Simulation summary

We ran r2SCAN+rVV10 on Bi2In2Te5 in No. 164 and found that its electrons per atom (filled shells, Te 5s) is 1.8, its band centre from the Fermi level (filled shells, Te 5s) is -11.43 eV, its electrons per atom (filled shells, Te 5p) is 4.3 and its band centre from the Fermi level (filled shells, Te 5p) is -3.01 eV.

When NiRuAl2 in No. 123 is calculated with r²SCAN, the electrons per atom (filled shells, Ni 3d) is 8.9, the band centre from the Fermi level (filled shells, Ni 3d) is -2.15 eV, the electrons per atom (filled shells, Ru 4d) is 7.7, the band centre from the Fermi level (filled shells, Ru 4d) is -2.36 eV, the electrons per atom (filled shells, Al 3p) is 2.2 and the band centre from the Fermi level (filled shells, Al 3p) is -4.12 eV.

When La2RuAl in No. 185 is calculated with r²SCAN, the electrons per atom (filled shells, La 5d) is 2.3, the band centre from the Fermi level (filled shells, La 5d) is -1.84 eV, the electrons per atom (filled shells, La 4f) is 0.2, the band centre from the Fermi level (filled shells, La 4f) is -1.39 eV, the electrons per atom (filled shells, Ru 4d) is 7.4 and the band centre from the Fermi level (filled shells, Ru 4d) is -1.89 eV.

When Sr2InSnO6 in No. 14 is calculated with r²SCAN, the electrons per atom (filled shells, Sn 5p) is 0.9, the band centre from the Fermi level (filled shells, Sn 5p) is -3.23 eV, the electrons per atom (filled shells, O 2p) is 5.1 and the band centre from the Fermi level (filled shells, O 2p) is -1.43 eV.

When SrSeO4 in No. 88 is calculated with r²SCAN, the electrons per atom (filled shells, Se 4p) is 1.4, the band centre from the valence band top (filled shells, Se 4p) is -5.17 eV, the electrons per atom (filled shells, O 2p) is 5.0 and the band centre from the valence band top (filled shells, O 2p) is -1.99 eV.

We ran r²SCAN on SrIr2Ga3 in No. 63 and found that its electrons per atom (filled shells, Ir 5d) is 8.1, its band centre from the Fermi level (filled shells, Ir 5d) is -2.89 eV, its electrons per atom (filled shells, Ga 4s) is 1.1, its band centre from the Fermi level (filled shells, Ga 4s) is -7.24 eV, its electrons per atom (filled shells, Ga 4p) is 2.3 and its band centre from the Fermi level (filled shells, Ga 4p) is -3.64 eV.

We ran r²SCAN on Nb5SnGe2 in No. 140 and found that its electrons per atom (filled shells, Nb 4d) is 4.3, its band centre from the Fermi level (filled shells, Nb 4d) is -2.43 eV, its electrons per atom (filled shells, Sn 5s) is 1.2, its band centre from the Fermi level (filled shells, Sn 5s) is -8.73 eV, its electrons per atom (filled shells, Sn 5p) is 2.8 and its band centre from the Fermi level (filled shells, Sn 5p) is -3.47 eV.

We ran r²SCAN on CaPt3Al6 in No. 11 and found that its electrons per atom (filled shells, Pt 5d) is 9.0, its band centre from the Fermi level (filled shells, Pt 5d) is -4.35 eV, its electrons per atom (filled shells, Al 3p) is 2.2 and its band centre from the Fermi level (filled shells, Al 3p) is -3.81 eV.